First-principles data

Within ensemble Monte Carlo (on r²SCAN's valleys corrected by HSE06), Ruddlesden-Popper Ba2SnO4 [I4/mmm] (bands: hse06, direction: fastest, kelvin: 300, field: 100, length: 50) is found to have an electron mobility along the field by Monte Carlo of 82 cm²/(V s).

ZnGeAsP [Cc] (bands: hse06, direction: fastest, kelvin: 300, field: 100, length: 50) was studied in ensemble Monte Carlo (on r²SCAN's valleys corrected by HSE06), where its electron mobility along the field by Monte Carlo equals 1500 cm²/(V s).